Computed values

Within PBE, Sr2HfTiO6 [P4/mmm] (at 9 GPa) is found to have a cell volume per atom of 13 Å3/atom.

Within r²SCAN, HgCd2PoSe2 [Imm2] is found to have a total magnetic moment per atom of 0.0 Bohr magnetons per atom.